Simulation summary

Ag1 In4 Ni1 in P4/mmm, tetragonal / r2SCAN+rVV10 (remark: doubtful: it includes the strain energy of another functional's geometry) / ΔE_f: -0.12 eV atom⁻¹